{"formula": "BaWO4", "sg": "I41/amd", "xc": "r2SCAN", "per-axis rms displacement of Ba atoms from equilibrium at 298 K [Å]": 0.116, "per-axis rms displacement of W atoms from equilibrium at 298 K [Å]": 0.113, "per-axis rms displacement of O atoms from equilibrium at 298 K [Å]": 0.152}
{"formula": "K3Ag2PbCl9", "sg": "P-3m1", "xc": "r²SCAN+rVV10", "bare plasma frequency ωpl [eV]": 1.82, "square root of the mean-square Fermi velocity [×10⁵ m/s]": 3.32, "figure of merit ρ0λ [×10⁻¹⁶ Ω m²]": 51.2, "plasma frequency along the direction where it is lowest [eV]": 1.56, "maximum plasma frequency [eV]": 1.94, "resistivity × MFP along the best axis [×10⁻¹⁶ Ω m²]": 46.4}
{"formula": "Ba2BiNbO6", "sg": "R-3", "case": "-2% biaxial strain in the (0001) plane", "xc": "r2SCAN", "lowest ω_opt(Γ) (< 0 if imaginary) [cm^-1]": -63.32, "orientationally averaged electronic relative permittivity εr,∞": 5.445, "n_avg (long-wavelength limit, mean over directions)": 2.333, "signed birefringence (nε − nω)": -0.003}
{"formula": "Ti2Au8Zn", "sg": "#12", "xc": "r2SCAN", "shortest Au–Zn distance [Å]": 2.61, "shortest Ti–Au distance [Å]": 2.71, "Au–Au nearest-neighbor distance [Å]": 2.78}
{"formula": "Sr2CaWO6", "sg": "#14", "case": "La substitutional on Ca, in the growth limit that most favours this defect", "xc": "r²SCAN with HSE06 band edges", "remark": "further charges may be stable", "formation energy E_f of the defect with charge +2 for a Fermi level at the top of the valence band [eV]": -3.10, "formation energy E_f of the defect with charge +1 for a Fermi level at the top of the valence band [eV]": -3.26}
{"formula": "RbHg2NpBr8", "sg": "P-1", "xc": "r²SCAN+rVV10", "μ_0M_s [T]": 0.11}
{"formula": "CaMgGe2O6", "sg": "#15", "xc": "r2SCAN", "heat capacity per unit mass at constant volume and 298 K [J g⁻¹ K⁻¹]": 0.599}
{"formula": "GdPSeS3", "sg": "#11", "xc": "r²SCAN+rVV10", "elastic constant C11 [GPa]": 75.5, "elastic constant C12 [GPa]": 23.9, "elastic constant C13 [GPa]": 17.6, "elastic constant C22 [GPa]": 72.7, "elastic constant C23 [GPa]": 10.5, "elastic constant C33 [GPa]": 26.0}
{"formula": "CaV2O5", "sg": "#59", "xc": "r²SCAN+U", "magnetic moment per atom [μ_B/atom]": 0.00}
{"formula": "Sc2MgNi2", "sg": "#71", "xc": "r2SCAN", "bare plasma frequency ωpl [eV]": 4.18, "square root of the mean-square Fermi velocity [×10⁵ m/s]": 3.94, "figure of merit ρ0λ [×10⁻¹⁶ Ω m²]": 12.1, "plasma frequency along the direction where it is lowest [eV]": 3.14, "maximum plasma frequency [eV]": 5.58, "resistivity × MFP along the best axis [×10⁻¹⁶ Ω m²]": 7.32}
{"formula": "ZrFe6Ge6", "sg": "#191", "xc": "r2SCAN", "average vibrational frequency of the zirconium atoms [cm^-1]": 164, "average vibrational frequency of the iron atoms [cm^-1]": 219, "average vibrational frequency of the germanium atoms [cm^-1]": 170}
{"formula": "CaRh2Si2", "sg": "I4/mmm", "case": "holes", "xc": "HSE06+SOC", "Seebeck coefficient at 900 K and a carrier concentration of 1e+18 cm⁻³ [μV K⁻¹]": 3, "Seebeck coefficient at 900 K and a carrier concentration of 1e+19 cm⁻³ [μV K⁻¹]": 3, "Seebeck coefficient at 900 K and a carrier concentration of 1e+20 cm⁻³ [μV K⁻¹]": 2, "Seebeck coefficient at 900 K and a carrier concentration of 1e+21 cm⁻³ [μV K⁻¹]": 2}
{"formula": "Ho2OsGe2", "sg": "#12", "xc": "r2SCAN", "elastic constant C46 [GPa]": -1.0}
{"formula": "Ti4Al3", "sg": "P6/mmm", "xc": "r2SCAN", "colour parameter L*": 80, "CIELAB a*": -2, "b* value": 5, "C* (CIELAB color)": 6}
{"formula": "Ti5Ge2Sb2", "sg": "Cmce", "xc": "r2SCAN", "colour parameter L*": 71, "CIELAB a*": 0.00, "b* value": -2, "C* (CIELAB color)": 2}
{"formula": "C14H10ClP", "sg": "#4", "xc": "r²SCAN+rVV10", "mean net atomic charge of C from Bader analysis [e]": -0.09, "mean net atomic charge of H from Bader analysis [e]": 0.06, "mean net atomic charge of P from Bader analysis [e]": 1.18, "mean net atomic charge of Cl from Bader analysis [e]": -0.60}
{"formula": "non-crystalline Ge18S82", "xc": "r²SCAN+rVV10", "remark": "a learned potential made the glass", "harmonic cV at 100 K [J g⁻¹ K⁻¹]": 0.319, "harmonic cV at 150 K [J g⁻¹ K⁻¹]": 0.418, "harmonic cV at 200 K [J g⁻¹ K⁻¹]": 0.484, "harmonic cV at 250 K [J g⁻¹ K⁻¹]": 0.526, "harmonic cV at 300 K [J g⁻¹ K⁻¹]": 0.554, "harmonic cV at 400 K [J g⁻¹ K⁻¹]": 0.585}
{"formula": "Sr2TiMoO6", "sg": "#14", "xc": "r²SCAN+U", "energy above the convex hull [meV per atom]": 3, "crystal density [g cm⁻³]": 5.56}
{"formula": "HfZr2Pt4Bi4", "sg": "#39", "xc": "r2SCAN", "remark": "doubtful", "electron band mass [m0]": 0.24}
{"formula": "ScGeTaO6", "sg": "#102", "xc": "r2SCAN", "maximum polar-mode LO frequency ωLO [cm^-1]": 818}
{"formula": "Fe3Co7", "sg": "#123", "xc": "r2SCAN", "largest atomic magnetic moment [Bohr magnetons]": 2.99, "μ_0M_s [T]": 2.25, "abs(P(EF)) [%]": 66, "energy change from FM to the most stable non-FM ordering [meV per magnetic atom]": 137, "experiment": "Fe3Co7 (Im-3m): saturation magnetisation 1.933 T (298 K)"}
{"formula": "Bi4V2O11", "sg": "#8", "xc": "r2SCAN", "remark": "signs depend on the cell's orientation", "second-order nonlinear coefficient d33 [pm/V]": -9.45, "second-order nonlinear coefficient d11 [pm/V]": 7.32, "second-order nonlinear coefficient d32 [pm/V]": -6.08, "second-order nonlinear coefficient d12 [pm/V]": 5.25, "second-order nonlinear coefficient d31 [pm/V]": 3.10, "second-order nonlinear coefficient d13 [pm/V]": -2.15}
{"formula": "NaPbCrF6", "sg": "P-31c", "xc": "r²SCAN+U", "fluorine 2p occupation number per atom": 5.6, "VBM-referenced center of mass of the occupied F 2p partial DOS [eV]": -3.69}
{"formula": "BaAuSeF", "sg": "#67", "case": "mobile electrons", "xc": "r²SCAN+SOC", "(S²σ/τ)_max at T = 300 K [×10¹⁰ W/(m K² s)]": 5.8, "(S²σ/τ)_max at T = 600 K [×10¹⁰ W/(m K² s)]": 18, "(S²σ/τ)_max at T = 900 K [×10¹⁰ W/(m K² s)]": 31}
{"formula": "HfZr4Ru5", "sg": "#123", "xc": "r2SCAN", "remark": "metallic, and in good metals electrons carry most of the heat", "B/G": 2.12, "compressional wave velocity [km/s]": 5.62, "transverse elastic wave velocity vt [km/s]": 3.02, "vm [km/s]": 3.37, "Debye temperature [K]": 389, "κ_min [W/(m·K)]": 0.97}
{"formula": "beta-Al2TiO5", "case": "(001) biaxial strain, ε∥ = +2.4%, ε⊥ = 0", "xc": "HSE06", "theoretical band gap [eV]": 4.60}
{"formula": "Pr2Fe17N3", "sg": "R-3m", "xc": "r2SCAN", "electric field gradient Vzz at N [×10²¹ V/m²]": -2.42, "asymmetry parameter of the electric field gradient at N": 0.01, "N quadrupolar coupling constant CQ (absolute value) [MHz]": 1.20, "N NQR frequency ν_NQR (highest line) [MHz]": 0.901}
{"formula": "NbRhNi", "sg": "#38", "xc": "r²SCAN+rVV10", "DOS near EF (about ±0.2 eV) [states/eV per atom]": 0.572}
{"formula": "Rb3EuSb2O6", "sg": "#164", "xc": "r2SCAN", "magnetic moment per atom [μ_B/atom]": 0.50}
{"formula": "1T-ZrS2", "case": "mobile holes (h⁺)", "xc": "r²SCAN+SOC", "remark": "The undoped crystal's own electrons and holes change the coefficient by 10 μV/K or more up to 10¹⁸ per cm³ at 900 K, and the second set's often at heavier doping and lower temperature too. Those values hang on the gap, and on giving electrons and holes the same relaxation time. r2SCAN usually makes a gap too narrow. HSE06 gives these bands a gap of 1.66 eV", "(S²σ/τ)_max at T = 300 K [×10¹⁰ W/(m K² s)]": 12, "(S²σ/τ)_max at T = 600 K [×10¹⁰ W/(m K² s)]": 26, "(S²σ/τ)_max at T = 900 K [×10¹⁰ W/(m K² s)]": 53}
{"formula": "C2H8N4O3", "sg": "#14", "case": "at a pressure of 1 GPa", "xc": "r²SCAN+D3(BJ)", "maximum first-shell bond length around hydrogen [Å]": 1.031, "ΔV/V0 [%]": -4.622}
{"formula": "HfTe", "sg": "#109", "case": "[110]–[001] shear strain: +6.75%", "xc": "MACE-MPA-0 (machine-learned potential)", "lowest ω_opt(Γ) (< 0 if imaginary) [cm^-1]": 78.99}